Calculated properties

RhAu2Zn5 (space group I4/mmm) | r²SCAN | Im ε_inter at ħω = 0.5 eV: 36 | Im ε_inter at ħω = 0.75 eV: 33 | Im ε_inter at ħω = 1 eV: 23 | Im ε_inter at ħω = 1.25 eV: 22 | Im ε_inter at ħω = 1.5 eV: 21 | Im ε_inter at ħω = 2 eV: 14
L10 CoPd | r²SCAN | Im ε_inter at ħω = 3 eV: 12 | Im ε_inter at ħω = 5 eV: 5.5
Ge1 Ni1 P3 (space group Cc, No. 9) | r²SCAN | Im ε_inter at ħω = 3 eV: 14 | Im ε_inter at ħω = 5 eV: 14
InTiS2 (space group C2/m) | r²SCAN | Im ε_inter at ħω = 0.5 eV: 18 | Im ε_inter at ħω = 0.75 eV: 25 | Im ε_inter at ħω = 1 eV: 17 | Im ε_inter at ħω = 1.25 eV: 15 | Im ε_inter at ħω = 1.5 eV: 9.5 | Im ε_inter at ħω = 2 eV: 11